CaInSn in P6_3/mmc was studied in r2SCAN meta-GGA, where its optical reflectivity R at 450 nm equals 57 %, its optical reflectivity R at 550 nm equals 59 %, its optical reflectivity R at 633 nm equals 58 % and its optical reflectivity R at 650 nm equals 58 %.

Cu4HfSn in F-43m was studied in r2SCAN meta-GGA, where its optical reflectivity R at 450 nm equals 64 %, its optical reflectivity R at 550 nm equals 69 %, its optical reflectivity R at 633 nm equals 72 % and its optical reflectivity R at 650 nm equals 73 %.

Co2Ga3Hf in P6/mmm was studied in r2SCAN meta-GGA, where its optical reflectivity R at 450 nm equals 42 %, its optical reflectivity R at 550 nm equals 44 %, its optical reflectivity R at 633 nm equals 51 % and its optical reflectivity R at 650 nm equals 52 %.

Cu2Ga3Sc in Immm was studied in r2SCAN meta-GGA, where its optical reflectivity R at 450 nm equals 62 %, its optical reflectivity R at 550 nm equals 62 %, its optical reflectivity R at 633 nm equals 63 % and its optical reflectivity R at 650 nm equals 64 %.

Within r2SCAN meta-GGA, Ru2Zr in Fd-3m is found to have an optical reflectivity R at 450 nm of 70 %, an optical reflectivity R at 550 nm of 75 %, an optical reflectivity R at 633 nm of 71 % and an optical reflectivity R at 650 nm of 71 %.

NbP2Ti in P-3m1 was studied in r2SCAN meta-GGA, where its optical reflectivity R at 450 nm equals 47 %, its optical reflectivity R at 550 nm equals 51 %, its optical reflectivity R at 633 nm equals 52 % and its optical reflectivity R at 650 nm equals 53 %.

LaSb3 in C2/m was studied in r2SCAN+rVV10, where its optical reflectivity R at 450 nm equals 57 %, its optical reflectivity R at 550 nm equals 56 %, its optical reflectivity R at 633 nm equals 56 % and its optical reflectivity R at 650 nm equals 56 %.

Pd6Ag5Au in C2/m was studied in r2SCAN meta-GGA, where its optical reflectivity R at 450 nm equals 56 %, its optical reflectivity R at 550 nm equals 57 %, its optical reflectivity R at 633 nm equals 59 % and its optical reflectivity R at 650 nm equals 60 %.

Within r2SCAN meta-GGA, Au5Ba4Sr in P4/mmm is found to have an optical reflectivity R at 450 nm of 20 %, an optical reflectivity R at 550 nm of 37 %, an optical reflectivity R at 633 nm of 45 % and an optical reflectivity R at 650 nm of 47 %.

Within r2SCAN meta-GGA, La2Rh2Ga in Immm is found to have an optical reflectivity R at 450 nm of 48 %, an optical reflectivity R at 550 nm of 46 %, an optical reflectivity R at 633 nm of 50 % and an optical reflectivity R at 650 nm of 51 %.

Within r2SCAN meta-GGA, Ga2La3Rh4 in C2/m is found to have an optical reflectivity R at 450 nm of 51 %, an optical reflectivity R at 550 nm of 52 %, an optical reflectivity R at 633 nm of 53 % and an optical reflectivity R at 650 nm of 53 %.

Within r2SCAN meta-GGA, NbRhTi2 in P4/mmm is found to have an optical reflectivity R at 450 nm of 49 %, an optical reflectivity R at 550 nm of 56 %, an optical reflectivity R at 633 nm of 61 % and an optical reflectivity R at 650 nm of 62 %.

Within r2SCAN meta-GGA, In4LaSr in Imm2 is found to have an optical reflectivity R at 450 nm of 56 %, an optical reflectivity R at 550 nm of 56 %, an optical reflectivity R at 633 nm of 57 % and an optical reflectivity R at 650 nm of 58 %.

InN2SnSr4 in Amm2 was studied in r2SCAN+rVV10, where its optical reflectivity R at 450 nm equals 40 %, its optical reflectivity R at 550 nm equals 37 %, its optical reflectivity R at 633 nm equals 45 % and its optical reflectivity R at 650 nm equals 45 %.

Within r2SCAN meta-GGA, Ga2Sn4Sr3 in C2/m is found to have an optical reflectivity R at 450 nm of 57 %, an optical reflectivity R at 550 nm of 52 %, an optical reflectivity R at 633 nm of 52 % and an optical reflectivity R at 650 nm of 52 %.

Within r2SCAN meta-GGA, La2Ni3AgGe4 in P-4m2 is found to have an optical reflectivity R at 450 nm of 42 %, an optical reflectivity R at 550 nm of 46 %, an optical reflectivity R at 633 nm of 45 % and an optical reflectivity R at 650 nm of 45 %.

C2GeSTa4 in P-6m2 was studied in r2SCAN meta-GGA, where its optical reflectivity R at 450 nm equals 48 %, its optical reflectivity R at 550 nm equals 56 %, its optical reflectivity R at 633 nm equals 64 % and its optical reflectivity R at 650 nm equals 65 %.

Cu5LaSi3 in Cmcm was studied in r2SCAN meta-GGA, where its optical reflectivity R at 450 nm equals 50 %, its optical reflectivity R at 550 nm equals 56 %, its optical reflectivity R at 633 nm equals 54 % and its optical reflectivity R at 650 nm equals 55 %.

Within r2SCAN meta-GGA, Ba2Cu3Zn in Fmmm is found to have an optical reflectivity R at 450 nm of 48 %, an optical reflectivity R at 550 nm of 56 %, an optical reflectivity R at 633 nm of 60 % and an optical reflectivity R at 650 nm of 61 %.

LaRh2Ga3 in Cmcm was studied in r2SCAN meta-GGA, where its optical reflectivity R at 450 nm equals 42 %, its optical reflectivity R at 550 nm equals 53 %, its optical reflectivity R at 633 nm equals 56 % and its optical reflectivity R at 650 nm equals 57 %.

Within r2SCAN meta-GGA, GaInTi6 in P-6m2 is found to have an optical reflectivity R at 450 nm of 52 %, an optical reflectivity R at 550 nm of 53 %, an optical reflectivity R at 633 nm of 56 % and an optical reflectivity R at 650 nm of 55 %.

Within r2SCAN meta-GGA, Mg2Cu2Au3 in Cmmm is found to have an optical reflectivity R at 450 nm of 69 %, an optical reflectivity R at 550 nm of 73 %, an optical reflectivity R at 633 nm of 78 % and an optical reflectivity R at 650 nm of 79 %.

Within r2SCAN meta-GGA, BiCu2Pd8 in C2/m is found to have an optical reflectivity R at 450 nm of 57 %, an optical reflectivity R at 550 nm of 61 %, an optical reflectivity R at 633 nm of 64 % and an optical reflectivity R at 650 nm of 64 %.

Ca3Ga2Ni4 in C2/m was studied in r2SCAN meta-GGA, where its optical reflectivity R at 450 nm equals 52 %, its optical reflectivity R at 550 nm equals 53 %, its optical reflectivity R at 633 nm equals 57 % and its optical reflectivity R at 650 nm equals 57 %.

CCuIrY2 in P4/mmm was studied in r2SCAN meta-GGA, where its optical reflectivity R at 450 nm equals 46 %, its optical reflectivity R at 550 nm equals 42 %, its optical reflectivity R at 633 nm equals 43 % and its optical reflectivity R at 650 nm equals 44 %.

EuHg2In in Fm-3m was studied in r2SCAN meta-GGA, where its optical reflectivity R at 450 nm equals 52 %, its optical reflectivity R at 550 nm equals 69 %, its optical reflectivity R at 633 nm equals 78 % and its optical reflectivity R at 650 nm equals 78 %.

Ru2Zn3 in P4132 was studied in r2SCAN meta-GGA, where its optical reflectivity R at 450 nm equals 59 %, its optical reflectivity R at 550 nm equals 54 %, its optical reflectivity R at 633 nm equals 58 % and its optical reflectivity R at 650 nm equals 56 %.

Within r2SCAN meta-GGA, Hf2Sc in C2/c is found to have an optical reflectivity R at 450 nm of 53 %, an optical reflectivity R at 550 nm of 56 %, an optical reflectivity R at 633 nm of 48 % and an optical reflectivity R at 650 nm of 48 %.

Within r2SCAN meta-GGA, La2Pt4Zn5 in Fmmm is found to have an optical reflectivity R at 450 nm of 49 %, an optical reflectivity R at 550 nm of 48 %, an optical reflectivity R at 633 nm of 56 % and an optical reflectivity R at 650 nm of 57 %.

Within r2SCAN meta-GGA, BaCu4Ga4 in I4/m is found to have an optical reflectivity R at 450 nm of 61 %, an optical reflectivity R at 550 nm of 65 %, an optical reflectivity R at 633 nm of 63 % and an optical reflectivity R at 650 nm of 63 %.

Rh5Te8 in P-3m1 was studied in r2SCAN meta-GGA, where its optical reflectivity R at 450 nm equals 54 %, its optical reflectivity R at 550 nm equals 50 %, its optical reflectivity R at 633 nm equals 53 % and its optical reflectivity R at 650 nm equals 54 %.

Within r2SCAN meta-GGA, Ca2LaZn2 in Cmcm is found to have an optical reflectivity R at 450 nm of 51 %, an optical reflectivity R at 550 nm of 63 %, an optical reflectivity R at 633 nm of 63 % and an optical reflectivity R at 650 nm of 63 %.